Calculated properties

r2SCAN+rVV10 run on rhombohedral Cs₄HgSb₂ (R3̄m), recoil-free γ-ray resonance absorption by antimony-121 finished: isomer shift against InSb (Sb) = 0.34 mm/s, quadrupole coupling (Sb) = -10.11 mm/s, field gradient Vzz (Sb) = 23.0 ×10²¹ V/m², field gradient's asymmetry (Sb) = 0.00
r2SCAN+rVV10 run on trigonal In₃Sb₂ (P3̄m1), recoil-free γ-ray resonance absorption by antimony-121 finished: isomer shift against InSb (Sb) = -1.21 mm/s, quadrupole coupling (Sb) = 2.31 mm/s, field gradient Vzz (Sb) = -5.27 ×10²¹ V/m², field gradient's asymmetry (Sb) = 0.00
r2SCAN+rVV10 run on tetragonal Fr₄AlSbCl₁₂ (P4/mmm), recoil-free γ-ray resonance absorption by antimony-121 finished: isomer shift against InSb (Sb) = 4.61 mm/s, quadrupole coupling (Sb) = 0.14 mm/s, field gradient Vzz (Sb) = -0.31 ×10²¹ V/m², field gradient's asymmetry (Sb) = 0.00
r2SCAN+rVV10 run on Fe2SbBr8 (C2/m), 121Sb Mössbauer spectrum finished: isomer shift against InSb (Sb) = -8.78 mm/s, quadrupole coupling (Sb) = 1.85 mm/s, field gradient Vzz (Sb) = -4.22 ×10²¹ V/m², field gradient's asymmetry (Sb) = 0.68
r2SCAN+rVV10 run on rhombohedral Y₈BiSb₃Te₄ (R3̄m), recoil-free γ-ray resonance absorption by antimony-121 finished: isomer shift against InSb (Sb) = 1.72 mm/s, quadrupole coupling (Sb) = -0.66 mm/s, field gradient Vzz (Sb) = 1.51 ×10²¹ V/m², field gradient's asymmetry (Sb) = 0.10
r2SCAN+rVV10 run on monoclinic Na₂YSbTe₄ (P2/m), recoil-free γ-ray resonance absorption by antimony-121 finished: isomer shift against InSb (Sb) = -7.17 mm/s, quadrupole coupling (Sb) = -0.93 mm/s, field gradient Vzz (Sb) = 2.11 ×10²¹ V/m², field gradient's asymmetry (Sb) = 0.47
r2SCAN+rVV10 run on orthorhombic BiSbS₃ (Pnma), recoil-free γ-ray resonance absorption by antimony-121 finished: isomer shift against InSb (Sb) = -6.82 mm/s, quadrupole coupling (Sb) = 7.36 mm/s, field gradient Vzz (Sb) = -16.8 ×10²¹ V/m², field gradient's asymmetry (Sb) = 0.12
r2SCAN+rVV10 run on KNa2Sb (Fm-3m), 121Sb Mössbauer spectrum finished: isomer shift against InSb (Sb) = 1.41 mm/s, quadrupole coupling (Sb) = 0.00 mm/s
r2SCAN+rVV10 run on tetragonal Sr₂Ca₂SbAsO (I4mm), recoil-free γ-ray resonance absorption by antimony-121 finished: isomer shift against InSb (Sb) = 1.83 mm/s, quadrupole coupling (Sb) = -0.29 mm/s, field gradient Vzz (Sb) = 0.66 ×10²¹ V/m², field gradient's asymmetry (Sb) = 0.00
r2SCAN meta-GGA run on tetragonal ZrZnSb₂ (P4/mmm), recoil-free γ-ray resonance absorption by antimony-121 finished: isomer shift against InSb (Sb) = -0.82 mm/s, quadrupole coupling (Sb) = -9.18 mm/s, field gradient Vzz (Sb) = 20.9 ×10²¹ V/m², field gradient's asymmetry (Sb) = 0.00
r2SCAN meta-GGA run on monoclinic PtSiSb (P2₁/c), recoil-free γ-ray resonance absorption by antimony-121 finished: isomer shift against InSb (Sb) = -0.14 mm/s, quadrupole coupling (Sb) = 4.94 mm/s, field gradient Vzz (Sb) = -11.3 ×10²¹ V/m², field gradient's asymmetry (Sb) = 0.93
r2SCAN+rVV10 run on monoclinic SbSe (C2/m), recoil-free γ-ray resonance absorption by antimony-121 finished: isomer shift against InSb (Sb) = -4.35 mm/s, quadrupole coupling (Sb) = 11.57 mm/s, field gradient Vzz (Sb) = -26.4 ×10²¹ V/m², field gradient's asymmetry (Sb) = 0.46
r2SCAN meta-GGA run on MnSb2O6 (P42/mnm), 121Sb Mössbauer spectrum finished: isomer shift against InSb (Sb) = 7.72 mm/s, quadrupole coupling (Sb) = 1.63 mm/s, field gradient Vzz (Sb) = -3.72 ×10²¹ V/m², field gradient's asymmetry (Sb) = 0.24
r2SCAN+rVV10 run on cubic potassium trithioantimonate(III) (K₃SbS₃) (P2₁3), recoil-free γ-ray resonance absorption by antimony-121 finished: isomer shift against InSb (Sb) = -2.33 mm/s, quadrupole coupling (Sb) = 11.62 mm/s, field gradient Vzz (Sb) = -26.5 ×10²¹ V/m², field gradient's asymmetry (Sb) = 0.00
r2SCAN meta-GGA run on cubic Ag₄InSb (F4̄3m), recoil-free γ-ray resonance absorption by antimony-121 finished: isomer shift against InSb (Sb) = -3.80 mm/s, quadrupole coupling (Sb) = 0.00 mm/s
r2SCAN+rVV10 run on K2NaBiSb2 (Ibam), 121Sb Mössbauer spectrum finished: isomer shift against InSb (Sb) = -0.20 mm/s, quadrupole coupling (Sb) = 11.17 mm/s, field gradient Vzz (Sb) = -25.5 ×10²¹ V/m², field gradient's asymmetry (Sb) = 0.82